When Mn4Ni4SnAs3 (space group Pm, no. 6) is calculated with r²SCAN, the volume of the unit cell is 173.2 Å³, the number of atoms in the cell is 12 and the volume per atom is 14.43 Å³.